Computed values

Sn$_4$Y$_5$ (P6$_3$/mcm, #193) was studied in r²SCAN, where its wavelength of the dip in reflectivity equals 420 nm and its reflectivity at the dip equals 40 %.
Within r²SCAN, CHoRh$_3$ (Pm$\bar{3}$m, #221) is found to have a wavelength of the dip in reflectivity of 740 nm and a reflectivity at the dip of 48 %.
Within r²SCAN, Cu$_2$MnNi (I$\bar{4}$m2, #119) is found to have a wavelength of the dip in reflectivity of 490 nm and a reflectivity at the dip of 51 %.
Within r²SCAN, C$_2$LaTc$_2$ (Fddd, #70) is found to have a wavelength of the dip in reflectivity of 470 nm and a reflectivity at the dip of 43 %.
Within r²SCAN, NbRuTi$_2$ (P4/mmm, #123) is found to have a wavelength of the dip in reflectivity of 580 nm and a reflectivity at the dip of 54 %.
C$_2$Hf$_4$InTe (P$\bar{6}$m2, #187) was studied in r²SCAN, where its wavelength of the dip in reflectivity equals 410 nm and its reflectivity at the dip equals 36 %.
BCTa$_2$ (Cmcm, #63) was studied in r²SCAN, where its wavelength of the dip in reflectivity equals 720 nm and its reflectivity at the dip equals 43 %.
Bi$_3$InTe$_4$ (I4/mmm, #139) was studied in r2SCAN+rVV10, where its wavelength of the dip in reflectivity equals 630 nm and its reflectivity at the dip equals 68 %.
NbNiRh (Amm2) was studied in r²SCAN, where its wavelength of the dip in reflectivity equals 520 nm and its reflectivity at the dip equals 56 %.
Within r²SCAN, IrRh$_4$Ti$_5$ (P4/mmm, #123) is found to have a wavelength of the dip in reflectivity of 520 nm and a reflectivity at the dip of 49 %.
Within r²SCAN, Al$_2$SiSr$_2$ (C2/m, #12) is found to have a wavelength of the dip in reflectivity of 440 nm and a reflectivity at the dip of 40 %.
Within r2SCAN+rVV10, InTe (P6$_3$/mmc, #194) is found to have a wavelength of the dip in reflectivity of 670 nm and a reflectivity at the dip of 33 %.